alpha-AlH3 by DFT-PBE -> unit-cell volume (hexagonal axes, 24 atoms) 205.2 Å³
InCsB2N2 (P-6m2) by r²SCAN+rVV10 -> unit-cell volume 264.1 Å³, number of formula units Z 2
h-MgO (P63/mmc) by PW91 -> unit-cell volume 46.37 Å³, number of formula units Z 2
gadolinium actinium uranium oxide (GdAcUO6) (P21/m) by DFT (r2SCAN) -> unit-cell volume 258.8 Å³, number of formula units Z 2